compound & symmetry & system & functional & average transverse strain [%] \\
\hline
InS & I4/mcm & +2.25% uniaxial strain along [110] & r2SCAN meta-GGA & -0.589 \\